## LaBiS$_3$ (P2$_1$/m, No. 11), 300 K
r2SCAN+rVV10 results
size of cubic forces relative to harmonic forces in per cent for classical thermal motion: 19
percentage contribution of four-phonon processes to the scattering of heat-carrying phonons: 8
percent of lattice heat conduction due to interband phonon tunneling: 12

## NaAlP2S6 (Fdd2), at 300 K
r²SCAN results
size of cubic forces relative to harmonic forces in per cent for classical thermal motion: 15
percentage contribution of four-phonon processes to the scattering of heat-carrying phonons: 7
percent of lattice heat conduction due to interband phonon tunneling: 14